DFT results

formula	space group	case	theory	remark	result
(211) tetragonal Zr₂Zn surface	#139	-	r2SCAN	-	surface energy 1.9 J m-2
zinc blende GaAs	#216	Si(As)-In(Ga) pair	HSE06	-	binding energy Eb (> 0 is attractive) for (In(Ga)–Si(As)) (q = -1) from In(Ga) (q = 0) + Si(As) (q = -1) -0.08 eV
cubic ReRhCoSi	#216	-	PBEsol	-	minimum optical phonon frequency ω_min at the Γ point (imaginary modes negative) -95.95 cm^-1
monoclinic Mn₃FeB₄	#6	-	r2SCAN	-	volume dependence of the magnetic moment, ∂ln m/∂ln V 1.61; bulk modulus 228 GPa
MgCdSe2	P-4m2	-	HSE06	-	computed min. direct gap 2.44 eV; calculated density 4.43 g/cm3; formation energy ΔEcp relative to the most competing phases 5 meV atom⁻¹
tetragonal Y₂Pd₉In	#123	-	r2SCAN	-	DOS at the Fermi level 0.43 per eV per atom
monoclinic Co₂MnSe₄	#12	T = 300 K	r2SCAN	-	median mean free path of heat carriers 14 nm; median heat-carrier speed 2.2 km s⁻¹; median relaxation time τ of the heat carriers 6.6 ps
rhombohedral PuI₂F	#160	-	r²SCAN+rVV10	-	density of states effective mass for electrons 9.2 mₑ; Nc at 300 K 7e+20 cm^-3; E(next same-spin CB) − E(lowest CB) 0.03 eV; energy distance to the bottom of the conduction band of opposite spin 1.45 eV; effective hole mass 4.9 mₑ; hole density-of-states effective mass 3.1 mₑ
tetragonal Ta₃Te₂	#139	-	r²SCAN+D4	-	exfoliation energy 23.2 meV/Å²; non-dispersion part of the exfoliation energy 8.61 meV/Å²
rhombohedral Sr₂BiI	#166	-	PET-OMAD-S (machine-learned potential)	-	elastic stiffness constant C44 13.39 GPa; Poisson's ratio (Hill) 0.253; longitudinal sound speed in the polycrystalline material 2.642 km s⁻¹; polycrystalline transverse sound velocity 1.520 km s⁻¹; θD^el 147.8 K
rhombohedral Hf₃Ru₄Ga	#166	-	r2SCAN	metallic, and in good metals electrons carry most of the heat	bulk-to-shear modulus ratio 2.20; speed of sound (longitudinal) 5.10 km s⁻¹; sound velocity vT (shear mode) 2.71 km s⁻¹; mean sound speed 3.03 km s⁻¹; Debye temperature 358 K; minimum lattice thermal conductivity κ_min 0.92 W m⁻¹ K⁻¹
tetragonal Pb₂Ag₂SeTeF₂	#99	-	TASK	doubtful	hole conductivity effective mass (directional harmonic mean) 0.408 mₑ